Computed values

Crystal & Space group & Functional & Result \\
\hline
SnPb4TeS4 & Cm, monoclinic & MACE-MPA-0 (machine-learned potential) & cell volume 573.7 Å³; number of formula units Z 2 \\
Lu2O5S & P-1, triclinic & r²SCAN & cell volume (Z = 2) 194.4 Å³ \\
GaIn3Sb2As2 & P3m1, trigonal & MS2 & cell volume (8 atoms) 239.0 Å³ \\
WNb6 & R-3, rhombohedral & PET-OMAD-S (machine-learned potential) & cell volume (hexagonal axes) 362.1 Å³; number of formula units Z 3 \\
CdNa2S2 & Pnma, orthorhombic & r2SCAN+rVV10 & cell volume (20 atoms) 468.0 Å³ \\
InLiNa2P2 & Ibam, orthorhombic & r2SCAN+rVV10 & cell volume (24 atoms) 502.1 Å³; volume per atom 20.92 Å³ \\
VMgN2 & R-3m, rhombohedral & r²SCAN & cell volume (hexagonal axes) 109.2 Å³; number of atoms in the cell 12 \\
AuZn3 & P63/mmc & r²SCAN & cell volume 118.6 Å³; number of atoms in the cell 8; volume per atom 14.82 Å³ \\
Fe6AsP2 & P-6, hexagonal & GGA-PBE & cell volume 104.2 Å³; number of formula units Z 1 \\
Bi2Tl & P6/mmm, hexagonal & r2SCAN+rVV10 & cell volume (3 atoms) 93.69 Å³; volume per atom 31.23 Å³ \\
AlZn2Hf & P4/mmm, tetragonal & LDA & cell volume 61.61 Å³; number of formula units Z 1 \\
PrCeLi2O2Se2 & P4mm, tetragonal & r²SCAN & cell volume (Z = 1) 148.8 Å³ \\
Mg3BeS4 & I-42m, tetragonal & r2SCAN+rVV10 & cell volume 322.5 Å³; number of atoms in the cell 16 \\
Nb3In & Pm-3n & GGA-PBEsol & cell volume (8 atoms) 145.3 Å³ \\
Sn4Ni2Co & C2/m, monoclinic & r²SCAN & cell volume (Z = 2) 247.0 Å³ \\
CdLi2SiSeSTe2 & Cm, monoclinic & SevenNet-0+D3(BJ) (machine-learned potential) & cell volume 397.0 Å³; number of formula units Z 2; volume per atom 24.81 Å³ \\
MoWN2 & P-3m1, trigonal & SevenNet-l3i5 (machine-learned potential) & cell volume 41.19 Å³; number of atoms in the cell 4; volume per atom 10.30 Å³ \\
ZrMnAl5 & P4/mmm & r²SCAN & cell volume 117.4 Å³; number of atoms in the cell 7; volume per atom 16.77 Å³ \\
TiPd2 & I4/mmm & vdW-DF2 & cell volume (6 atoms) 101.0 Å³; volume per atom 16.84 Å³ \\
Sr2Ir2Zn3Cd & Pm & GGA-PBEsol & cell volume 181.1 Å³; number of formula units Z 1; volume per atom 22.64 Å³ \\
GaIn3Cu8Ti2Sc2 & I4/mmm, tetragonal & PET-OMat-S (machine-learned potential) & cell volume 518.4 Å³; number of formula units Z 2; volume per atom 16.20 Å³ \\
AlGaCo & F-43m, cubic & GGA-PBE & cell volume 182.1 Å³; number of atoms in the cell 12 \\
CuNi11B12 & Cm, monoclinic & r²SCAN & cell volume (48 atoms) 383.0 Å³; volume per atom 7.980 Å³ \\
AlMnVC & P-3m1, trigonal & r²SCAN & cell volume 92.48 Å³; number of formula units Z 2 \\